RhSnTi₂ in P4/mmm, tetragonal by r²SCAN (remark: metallic, and in good metals electrons carry most of the heat) => bulk/shear modulus ratio 2.76, speed of sound (longitudinal) 5.32 km/s, shear wave velocity 2.63 km/s, average elastic wave velocity v_m 2.95 km/s, Debye temperature T_D 344 K, theoretical minimum κ_L 0.90 W/mK
Sr3V0.5Mn1.5O7 in I4/mmm, random alloy by r2SCAN+U => V/N 12.4 A^3/atom
C₂MgO₆Pb in R3̄, rhombohedral by r²SCAN => principal component of the electric field gradient at the lead site -5.77 ×10²¹ V/m², asymmetry parameter η of the Pb EFG tensor 0.00, principal component of the electric field gradient at the magnesium site 0.069 ×10²¹ V/m², asymmetry parameter η of the Mg EFG tensor 0.00, absolute value of eQV_zz/h at the magnesium nucleus 0.332 MHz, highest zero-field quadrupole resonance frequency of the Mg nuclei 0.100 MHz
Np(BF4)3 in P63/m by HSE => calculated electronic band gap 4.25 eV
gallium monosulfide (GaS) in R3̄m, rhombohedral, vacancy on the Ga sublattice (V_Ga) by r2SCAN+rVV10 with HSE06 band edges (remark: further charges may be stable) => ZPL position for hole capture by a center of charge -3 2.02 eV, Franck–Condon relaxation energy on hole trapping by the -3 charge state 0.46 eV, mean energy of the phonons coupled to hole capture by a centre of charge -3 15 meV, S (Huang–Rhys, lower bound) for h⁺ capture at q = -3 29.6, classical barrier for nonradiative hole capture in charge state -3 1.34 eV, E_em (radiative h⁺ capture, initial charge -3) 1.57 eV
tricalcium tungstate (Ca₃WO₆) in R3̄, rhombohedral, F-on-O substitution (F_O), site 18f at 0.03 0.19 0.4, in the growth that favours it most by r2SCAN with HSE06 band edges (remark: further charges may be stable) => defect formation energy of the +1 charge state for E_F at the valence band edge -2.99 eV, defect formation energy of the 0 charge state for E_F at the valence band edge 0.65 eV
SrCaZnP2 in Cmc21, Pm on Ca's site, in the growth that favours it most by r2SCAN with HSE06 band edges => formation energy for E_F in the middle of the band gap 0.37 eV
CuGe₂Mg₃Sc₃ in P6̄2m, hexagonal by r²SCAN => ratio of absorption cross-section to particle volume for a small sphere suspended in water at wavelengths of 400 to 700 nm 15 μm²/μm³, ratio of absorption cross-section to particle volume for a small sphere suspended in water at wavelengths of 700 to 1350 nm 4.4 μm²/μm³
FeGe₂RhY in I4̄m2, tetragonal by r²SCAN => average Y Bader charge 1.73 e, average Fe Bader charge 0.34 e, average Rh Bader charge -0.86 e, average Ge Bader charge -0.61 e
Ag₂GeHgS₃Te in Cm, monoclinic by HSE => calculated E_g (direct) 0.900 eV
Al3GaSe2S2 in Cm by PET-MAD-S 1.6+D3(BJ) (machine-learned potential) => V/N 24.2 A^3/atom
O₁₂S₃ZnZr in R3c, rhombohedral by r²SCAN => formation enthalpy -1.88 eV/atom
MgIr2Ge in Cmcm by r²SCAN => DOS(E_F) 0.67 per eV per atom
H₆IrKMg in P312, trigonal by r²SCAN => convex hull distance ΔE_hull 0.0 meV/atom, cohesive energy of the solid 3.07 eV/atom, density ρ 3.82 g/cm3, DFT+SOC formation energy -0.436 eV/atom
Na₃Nd₂Te₆Tm in C2/m, monoclinic by r2SCAN+rVV10 shifted to the HSE06 gap => refractive index at 589 nm normal to the ab plane 2.78, refractive index along the b axis at 589 nm 3.11, n_a(589 nm) 3.11
CuIn₅Se₈ in F4̄3m, cubic by r2SCAN+rVV10 => lattice vibrational free energy at 50 K 23 meV/atom, lattice vibrational free energy at 100 K 17 meV/atom, lattice vibrational free energy at 200 K -7 meV/atom, lattice vibrational free energy at 298 K -44 meV/atom, lattice vibrational free energy at 600 K -198 meV/atom, lattice vibrational free energy at 1000 K -463 meV/atom
Ba₂O₁₆Zr₇ in R3̄, rhombohedral, K-on-Ba substitution (K_Ba), in the growth that favours it most by r2SCAN with HSE06 band edges (remark: further charges may be stable) => defect formation energy of the -1 charge state for E_F at the valence band edge 1.87 eV
monoclinic zirconium oxide, oxygen divacancy (V_O–V_O) by PBE0 (remark: at or just beyond a band edge in HSE06) => (-2/-3) CTL above the VBM 5.63 eV, (-2/-3) CTL below the CBM 0.34 eV
CaCuLuS₂Se in Cmcm, orthorhombic by r²SCAN => energy separation between the two highest valence bands 0.00 eV
Ba₂O₆SbTl in Fm3̄m, cubic, hole-type charge carriers by HSE06 + SOC => thermopower S with 1e+18 carriers/cm³ at 900 K 668 μV K⁻¹, thermopower S with 1e+19 carriers/cm³ at 900 K 651 μV K⁻¹, thermopower S with 1e+20 carriers/cm³ at 900 K 455 μV K⁻¹, thermopower S with 1e+21 carriers/cm³ at 900 K 261 μV K⁻¹
AlGaInSb₃ in P3m1, trigonal by PET-OMat-S (machine-learned potential) => elastic modulus C44 20.43 GPa, Voigt-Reuss-Hill Poisson ratio ν_VRH 0.274, Vickers hardness predicted by an empirical model 3.370 GPa, aggregate compressional wave velocity V_P 3.808 km/s, polycrystalline transverse sound velocity 2.123 km/s, Debye characteristic temperature from elastic data 221.1 K
Sc2Pd6B in P4/mmm by r²SCAN => plasma energy ħω_p 3.03 eV, rms band velocity at the Fermi level 3.36 ×10⁵ m/s, bulk resistivity × electron mean free path 20.1 ×10⁻¹⁶ Ω m², lowest plasma frequency ω_p 1.97 eV, ħω_p (max) 3.44 eV, resistivity–mean free path product along the best axis 15.8 ×10⁻¹⁶ Ω m²
AgAuF₇ in Pnma, orthorhombic by r²SCAN => Ag spin moment magnitude (with SOC) 0.43 Bohr magnetons
ordered W₀.₂₅Mo₀.₇₅Se₂ in P6̄m2, hexagonal, -1.5% uniaxial strain along [11-20] by rVV10 => lowest zone-center optical phonon frequency (negative if imaginary) 15.40 cm-1